BaSm$_{2}$Te$_{4}$ (space group Pnma, #62) by r2SCAN+rVV10 → elongation of the Wulff shape 1.01, flatness of the equilibrium crystal shape 1.106, dominant facet family's share of the equilibrium crystal shape (ECS) area 36 %, average surface energy of the equilibrium crystal shape 0.60 J/m², energy of formation for a particle 5 nanometres in size -1.674 eV atom⁻¹, equilibrium morphology sphericity 0.93
AlGeSe$_{3}$SiZr$_{3}$ (space group Pm, #6) by r²SCAN → elongation of the Wulff shape 1.02, flatness of the equilibrium crystal shape 4.49, dominant facet family's share of the equilibrium crystal shape (ECS) area 68 %, average surface energy of the equilibrium crystal shape 0.60 J/m², energy of formation for a particle 5 nanometres in size -1.026 eV atom⁻¹, equilibrium morphology sphericity 0.65